Computed values

Cu3Fe2(SeO3)6 (P21/c) was studied in r2SCAN+U, where its nearest neighbours (Se–O) equals 1.69 Å, its nearest neighbours (Cu–O) equals 1.92 Å and its nearest neighbours (Fe–O) equals 1.98 Å.